First-principles data

formula & space group & case & functional & remark & result \\
\hline
tetragonal TaNbSe$_{8}$(100) surface & P422, No. 89 & thickness t = 5.9 Å & r2SCAN meta-GGA & - & mean distance to the nearest neighbour 2.411 Å; distance between the film's outermost nuclei 4.149 Å; shortest distance between two atoms 2.349 Å \\
Tl3MgPu2S6 & C2/m & - & r2SCAN+rVV10 & - & theoretical band gap with spin-orbit coupling 0.00 eV \\
monoclinic AgPu$_{2}$O$_{8}$ & C2/m, No. 12 & - & r2SCAN shifted to the HSE06 gap & - & theoretical onset above band gap 0.27 eV; onset of direct absorption at 10 per μm 1.95 eV; direct absorption at 589 nm 16 per μm; efficiency of an ideal solar cell 0.5 μm thick by direct absorption 22.5 % \\
monoclinic Li$_{3}$BO$_{3}$ & P2$_{1}$/c, No. 14 & O self-interstitial, growth conditions giving the lowest defect formation energy & r2SCAN with HSE06 band edges & further charges may be stable & formation energy with Fermi level in mid gap 1.71 eV \\
orthorhombic CeAuOS & Cmme, No. 67 & shear strain of +5.4% between the [010] and [001] directions & r2SCAN meta-GGA & - & magnetic moment 0.2 μB per atom \\
rhombohedral LiSbF$_{6}$ & R$\bar{3}$, No. 148 & F self-interstitial & HSE06 hybrid DFT & - & transition level above valence band (+1/0) 1.59 eV; transition level below conduction band (+1/0) 6.17 eV; transition level above valence band (0/-1) 3.42 eV; transition level below conduction band (0/-1) 4.34 eV \\
triclinic Hf$_{2}$TiSe$_{3}$S$_{3}$ & P1, No. 1 & at 1.5 GPa & PET-OMAD-S+D3(BJ) (machine-learned potential) & - & lowest optical phonon at the zone centre (negative if imaginary) 68.08 cm⁻¹ \\
monoclinic Ca$_{3}$Ir$_{3}$Ge$_{8}$ & C2/m, No. 12 & - & r2SCAN meta-GGA & - & permittivity at 633 nm (ε1) -0.56; permittivity at 633 nm (ε2) 21 \\
Sc6AlSb2 & P-62m & - & r2SCAN meta-GGA & - & magnetic moment 0.6 μB per atom \\
monoclinic Mg$_{2}$Zr & C2/m, No. 12 & - & r2SCAN meta-GGA & - & field gradient Vzz (Zr) -6.31 ×10²¹ V/m²; field gradient's asymmetry (Zr) 0.51; quadrupole coupling size (Zr) 26.9 MHz; highest NQR line (Zr) 7.71 MHz \\
monoclinic Gd$_{4}$BC$_{2}$Br$_{3}$ & P2$_{1}$/m, No. 11 & - & r2SCAN meta-GGA & - & band centre from the Fermi level (filled shells, C 2p) -2.39 eV; electrons per atom (filled shells, Br 4p) 5.3; band centre from the Fermi level (filled shells, Br 4p) -5.01 eV \\
BaCu$_{2}$S$_{2}$(100)/SrCaGe(001) interface & - & - & r2SCAN+rVV10 & - & work of separation 1.51 J/m²; shortest distance across 2.33 Å \\
orthorhombic TlIn$_{4}$I$_{5}$ & Immm, No. 71 & - & GAM & - & volume 49 Å³ per atom \\
monoclinic Sn$_{2}$SeS$_{3}$ & Pm, No. 6 & - & r2SCAN+rVV10 and r2SCAN & - & hole Frohlich coupling 1.28; hole polaron binding 44 meV; hole polaron mass 1.0 m_e; mean longitudinal polar phonon 34 meV \\
cubic La$_{17}$Al$_{4}$Ge$_{9}$N$_{33}$ & F$\bar{4}$3m, No. 216 & - & HSE06 hybrid DFT & - & theoretical band gap 2.8 eV \\
orthorhombic Sr$_{2}$BiO$_{4}$(101) surface & Pbam, No. 55 & - & r2SCAN meta-GGA & - & surface energy 0.7 J/m² \\